First-principles data

formula; symmetry; functional; unit cell volume (6 atoms) [Å³]
WMoTeS3; P3m1, No. 156; rVV10; 122.0